Computed values

formula & space group & theory & result \\
\hline
HfGe4Bi5 & P1, no. 1 & r2SCAN+rVV10 & unit cell volume 2270 Å³; number of formula units Z 8 \\
Ba3MgS4 & Pm-3m, no. 221 & DFT-PBEsol & unit cell volume 232.8 Å³; number of formula units Z 1; volume per atom 29.11 Å³ \\
CsRbNa2S2 & P4mm, no. 99 & r2SCAN+D4 & unit cell volume 173.1 Å³; number of atoms in the cell 6; volume per atom 28.85 Å³ \\
Fr5KBr6 & C2/m & r2SCAN+rVV10 & unit cell volume 1134 Å³; number of atoms in the cell 24 \\
NaFeO2 (sodium ferrite) & Pna21, no. 33 & r2SCAN+U & unit cell volume 217.3 Å³; number of formula units Z 4 \\
RuGe2 & Cmce, no. 64 & DFT-r2SCAN & unit cell volume (Z = 16) 761.3 Å³ \\
CaCo4Ga8 & I4/mmm, no. 139 & DFT-r2SCAN & unit cell volume (26 atoms) 372.8 Å³ \\
Cs2Rh2NiS4 & Cmme, no. 67 & DFT-r2SCAN & unit cell volume 913.0 Å³; number of formula units Z 4 \\